We ran r2SCAN on SnPdRhLaSb [P4/nmm] and found that its reflectivity (450 nm) is 38 %, its reflectivity (550 nm) is 40 %, its reflectivity (633 nm) is 43 % and its reflectivity (650 nm) is 45 %.

When lithium decahydro-closo-decaborate (Li2B10H10) [P6422] is calculated with r2SCAN, the single-crystal elastic constant C11 is 29.4 GPa, the single-crystal elastic constant C12 is 9.3 GPa, the single-crystal elastic constant C13 is 11.5 GPa, the single-crystal elastic constant C33 is 43.7 GPa and the single-crystal elastic constant C44 is 5.9 GPa.

When NiKRbH6 [P3m1] is calculated with r²SCAN+rVV10, the m_n* parallel to the (001) plane is 0.79 m₀ and the c-axis electron effective mass is 5.1 m₀.

When BiCoTi [F-43m] is calculated with r2SCAN, the largest thickness-shear coupling k² is 17.1 %, the highest transverse thin-film piezoelectric coefficient e_31,f is 2.35 C/m2 and the maximum thin-film energy harvesting figure of merit is 17.8 GPa.

We ran r²SCAN+rVV10 on AuK2SbBr6 [P1] and found that its E_above_hull is 66 meV per atom, its E_coh is 2.79 eV per atom, its density ρ is 4.31 g/cm3 and its formation energy per atom including spin-orbit coupling is -1.040 eV per atom.

We ran r²SCAN with hybrid band edges on a-Dy2Si2O7 on top of GaN (remark: a learned potential made the glass; 4f levels left out) and found that its hole injection barrier is 1.16 eV.

We ran r2SCAN on CsCl-type CaPd [Pm-3m] and found that its frequency of the highest phonon mode is 237 cm-1, its ⟨ω_ph⟩ is 120 cm-1, its Debye temperature from the first moment of the phonon density of states is 231 K, its width of the largest phonon bandgap is 19 cm-1, its energy of zero-point lattice vibrations is 22.4 meV per atom and its c_V(298 K) is 0.329 J/(g K).

We ran r2SCAN on Al3Zn4PdLa2 [P-4m2] and found that its ΔE_f is -0.5 eV per atom.